Computed values

| formula | symmetry | case | theory | remark | result |
|---|---|---|---|---|---|
| Ba$_3$Ca$_3$As$_4$P$_2$ | P$\bar{6}$2m | - | r²SCAN+rVV10 | - | shear elastic modulus 20.9 GPa; Young's modulus (Y) 54.3 GPa; ν 0.30; density ρ 4.09 g/cm3; bulk modulus B 44.6 GPa; universal anisotropy index (5G_V/G$_R$ + K$_V$/K$_R$ − 6) 0.01 |
| Sr$_4$AuCd$_3$ | Pmm2 | - | DFT (r2SCAN) | - | volume 33.9 Å³ per atom |
| Hf$_2$Ti$_3$Ge$_4$ | P2$_1$/c | (0 1 0) surface, 13.7 Å thin film | r²SCAN+SOC | - | density of electronic states g(E) within roughly 0.2 eV on either side of the Fermi level 0.680 states/eV per atom |
| TiPdTe$_4$ | P$\bar{3}$m1 | cell parameters taken from PtPdTe$_4$ | DFT (LDA) | - | maximum spin magnetic moment on a single atom 0.016 μ_B |
| TiCuIn$_2$ | P4/mmm | - | DFT (r2SCAN) | - | principal EFG component V$_{zz}$ at the Ti site -0.34 ×10²¹ V/m²; EFG asymmetry parameter η at the Ti site 0.00; size of the Ti NMR quadrupolar coupling C$_Q$ 2.04 MHz; highest-frequency Ti NQR line 0.438 MHz; principal EFG component V$_{zz}$ at the Cu site 2.35 ×10²¹ V/m²; EFG asymmetry parameter η at the Cu site 0.00 |
| HgIn$_4$Te$_2$Se | P2/m | - | r²SCAN+rVV10 | - | a-axis plasma frequency 4.04 eV; plasma energy along the b direction 3.76 eV; intraband plasma frequency for c-axis polarisation 4.18 eV; ω$_p$ (maximum over directions) 4.30 eV |
| BaCoNiP$_2$ | I$\bar{4}$m2 | - | DFT (r2SCAN) | metallic, and in good metals electrons carry most of the heat | K/G 1.68; compressional wave velocity 5.07 km s⁻¹; S-wave velocity V$_S$ 2.92 km s⁻¹; average sound velocity 3.25 km s⁻¹; Debye characteristic temperature 368 K; amorphous limit of the lattice thermal conductivity 0.88 W/m-K |
| Sr$_2$Au$_9$Bi | R$\bar{3}$m | - | DFT (r2SCAN) | - | average interband ε₂ between 800 and 2500 nm 39 |
| Cu2AlS3 | Cc | Ga substituting for Al, 1 in 6 | hybrid DFT (HSE06) | - | density of electronic states g(E) within roughly 0.4 eV on either side of the Fermi level 0.391 states/eV per atom |
| In$_2$Te$_2$S | C2/m | negative charge carriers (e⁻) | HSE06 + SOC | - | Seebeck coefficient (1e+18 cm⁻³ doping, 900 K) -632 μV K⁻¹; Seebeck coefficient (1e+19 cm⁻³ doping, 900 K) -435 μV K⁻¹; Seebeck coefficient (1e+20 cm⁻³ doping, 900 K) -248 μV K⁻¹; Seebeck coefficient (1e+21 cm⁻³ doping, 900 K) -100 μV K⁻¹ |
| YMg$_2$Pd$_9$ | R$\bar{3}$m | - | DFT (r2SCAN) | - | volume 17.2 Å³ per atom |
| Y4Pd3Cu | Pmm2 | - | DFT (r2SCAN) | - | 4d-projected electron count per Y site in the occupied bands 2.0; yttrium 4d band centre (filled states only, Fermi level at zero) -2.12 eV; 4d-projected electron count per Pd site in the occupied bands 9.3; palladium 4d band centre (filled states only, Fermi level at zero) -3.47 eV; 3d-projected electron count per Cu site in the occupied bands 9.7; copper 3d band centre (filled states only, Fermi level at zero) -3.22 eV |